Computed values

We ran DFT-r2SCAN on trinickel boride (Ni3B) (Cmcm) and found that its constant-volume heat capacity at 50 K is 12.8 J/(mol K), its constant-volume heat capacity at 100 K is 40.8 J/(mol K), its constant-volume heat capacity at 200 K is 71.6 J/(mol K), its constant-volume heat capacity at 298 K is 84.0 J/(mol K), its constant-volume heat capacity at 600 K is 95.2 J/(mol K) and its constant-volume heat capacity at 1000 K is 98.0 J/(mol K). In the lab, Ni3B (Pnma) shows a heat capacity of 89.6 J/(mol K) (298 K).

We ran DFT-r2SCAN on Ca2TiPd3As4 (P-4m2) and found that its E_hull is 70 meV/atom, its cohesive energy Ec is 4.14 eV atom⁻¹, its DOS(EF) is 0.35 per eV per atom, its Sommerfeld constant without mass enhancement is 8.3 mJ/(mol K²) and its mass density is 6.43 g cm⁻³.